Simulation summary

Within r2SCAN, ScMgPd (Cmcm) is found to have a distance to the convex hull of 2 meV/atom, a cohesive energy of 3.90 eV atom⁻¹, a total density of states (TDOS) at EF of 0.68 per eV per atom, a band value of the electronic specific heat coefficient of 4.83 mJ/(mol K²) and a D_calc of 5.13 g/cc.
Within r2SCAN, La2MgC (P63/mmc, no. 194) is found to have a distance to the convex hull of 103 meV/atom, a cohesive energy of 4.41 eV atom⁻¹, a total density of states (TDOS) at EF of 0.67 per eV per atom, a band value of the electronic specific heat coefficient of 6.32 mJ/(mol K²) and a D_calc of 4.69 g/cc.
TaZn3Ga3 (R-3m, no. 166) was studied in r2SCAN, where its distance to the convex hull equals 0.0 meV/atom, its cohesive energy equals 3.13 eV atom⁻¹, its total density of states (TDOS) at EF equals 0.19 per eV per atom, its band value of the electronic specific heat coefficient equals 3.15 mJ/(mol K²), its D_calc equals 8.38 g/cc and its E_form (SOC) equals -0.147 eV atom⁻¹.
Within r2SCAN, Pd8Si2Bi (C2/m, no. 12) is found to have a distance to the convex hull of 13 meV/atom, a cohesive energy of 4.54 eV atom⁻¹, a total density of states (TDOS) at EF of 0.38 per eV per atom, a band value of the electronic specific heat coefficient of 9.8 mJ/(mol K²), a D_calc of 10.74 g/cc and an E_form (SOC) of -0.483 eV atom⁻¹.
Within r2SCAN, ScHfS3 (P21/m) is found to have a distance to the convex hull of 62 meV/atom, a cohesive energy of 5.78 eV atom⁻¹, a total density of states (TDOS) at EF of 0.54 per eV per atom, a band value of the electronic specific heat coefficient of 6.35 mJ/(mol K²), a D_calc of 5.06 g/cc and an E_form (SOC) of -1.928 eV atom⁻¹.
Within r2SCAN, Y6RuRh5 (Cmmm, no. 65) is found to have a distance to the convex hull of 0.0 meV/atom, a cohesive energy of 5.65 eV atom⁻¹, a total density of states (TDOS) at EF of 0.39 per eV per atom, a band value of the electronic specific heat coefficient of 11.0 mJ/(mol K²) and a D_calc of 8.01 g/cc.
Within r2SCAN, Sr3Bi2V3O14 (P-1, no. 2) is found to have a distance to the convex hull of 50 meV/atom, a cohesive energy of 5.44 eV atom⁻¹, a total density of states (TDOS) at EF of 0.21 per eV per atom, a band value of the electronic specific heat coefficient of 10.8 mJ/(mol K²), a D_calc of 5.47 g/cc and an E_form (SOC) of -2.504 eV atom⁻¹.
Ca4Pd2PtAg (R-3m, no. 166) was studied in r2SCAN, where its distance to the convex hull equals 30 meV/atom, its cohesive energy equals 3.79 eV atom⁻¹, its total density of states (TDOS) at EF equals 0.23 per eV per atom, its band value of the electronic specific heat coefficient equals 4.32 mJ/(mol K²), its D_calc equals 6.34 g/cc and its E_form (SOC) equals -0.639 eV atom⁻¹.